{"formula": "Sr3AlSb3", "sg": "Pnma", "xc": "r²SCAN+rVV10", "atomic volume [A^3/atom]": 33.3}